- amorphous Zr64Si36 oxide: r²SCAN+rVV10 (remark: a learned potential made the glass; this method failed its lab check; its conductivities tend to be low) Allen-Feldman thermal conductivity (100 K) 0.414 W/(m K), Allen-Feldman thermal conductivity (150 K) 0.579 W/(m K), Allen-Feldman thermal conductivity (200 K) 0.695 W/(m K), Allen-Feldman thermal conductivity (250 K) 0.779 W/(m K), Allen-Feldman thermal conductivity (400 K) 0.918 W/(m K), Allen-Feldman thermal conductivity (500 K) 0.963 W/(m K)